Formula  Space group  Theory  Volume [Å³/atom]
S2TlY  R-3m, rhombohedral  r2SCAN meta-GGA  26